r²SCAN+rVV10 predicts that SrS2 (No. 15) has an average Bader volume of Sr of 18.6 Å³ and an average Bader volume of S of 28.5 Å³.
DFT (r2SCAN) predicts that Sc4IrPd3 (No. 123) has an average Bader volume of Sc of 10.5 Å³, an average Bader volume of Ir of 25.4 Å³ and an average Bader volume of Pd of 24.3 Å³.
DFT (r2SCAN) gives SrCa3Mg4Si8O24 (P2) an average Bader volume of Sr of 15.3 Å³, an average Bader volume of Ca of 11.7 Å³, an average Bader volume of Mg of 4.6 Å³, an average Bader volume of Si of 2.8 Å³ and an average Bader volume of O of 14.7 Å³.
r²SCAN+U gives Ba2CaYCo8O14 (P1) an average Bader volume of Ba of 24.6 Å³, an average Bader volume of Ca of 11.7 Å³, an average Bader volume of Y of 12.4 Å³, an average Bader volume of Co of 10.4 Å³ and an average Bader volume of O of 14.1 Å³.